Computed values

Ag2HBr4 (P-1) by r2SCAN+rVV10 -> energy above hull 33 meV/atom, cohesive energy 2.39 eV/atom, states at Fermi level 0.51 per eV per atom, unenhanced Sommerfeld coefficient 8.47 mJ/(mol K²), density 5.09 g/cm³
RuAl (ruthenium monoaluminide) (P2/m) by PBEsol+DMFT -> electronic heat capacity coefficient γ 4.710 mJ/(mol K²)